DFT results

We ran DFT-r2SCAN on defect chalcopyrite ZnGa2Se4 (space group I-4) and found that its zz component of the Zn electric-field-gradient tensor in its principal axis system is 0.53 ×10²¹ V/m², its η of the EFG at Zn is 0.00, its magnitude of the Zn quadrupole coupling constant is 1.57 MHz, its max. NQR freq. (Zn) is 0.470 MHz, its zz component of the Se electric-field-gradient tensor in its principal axis system is -20.2 ×10²¹ V/m² and its η of the EFG at Se is 0.53.
We ran DFT-HSE06 on Lu2Pt2In (space group P4/mbm, #127) (remark: doubtful) and found that its N(E) within ~0.2 eV of EF is 0.365 states/eV per atom.
When IrIn6Bi2 (space group Amm2, #38) is calculated with r2SCAN+rVV10, the total DOS at the Fermi energy calculated with SOC is 0.47 per eV per atom.
When KAg2MnBr6 (space group P1, #1) is calculated with DFT-HSE06, the computed energy band gap is 0.39 eV.
We ran DFT-r2SCAN on an α-Ta3P(210) slab and found that its surface energy σ is 2.58 J/m².
When Pd6Pt2Sb (space group Immm, #71) is calculated with DFT-r2SCAN, the volume is 16.0 Å3/atom.
When Ag vacancy in Ag2VO2(AsO4) (space group P-1) (site 2i at 0.11 0.39 0.21, in the growth that favours it most) is calculated with r2SCAN with HSE06 band edges (remark: further charges may be stable), the formation energy with the Fermi level at midgap is 0.59 eV.
We ran DFT-HSE06 on interstitial Sb in GeSb4S7 (space group P21/m) (remark: further charges may be stable) and found that its transition level ε(1-/3+) measured from the VBM is 1.12 eV and its transition level ε(1-/3+) measured down from the CBM is 0.50 eV.